Simulation summary

BaPd(SO4)2 in C2/m; r2SCAN shifted to the HSE06 gap; refractive index n (λ → ∞) 1.68; electronic part of the relative permittivity (εel) 2.82; n at 589 nm 1.70; zero-frequency electronic birefringence Δn(0) 0.142; Δn(589 nm) 0.163; V-number 36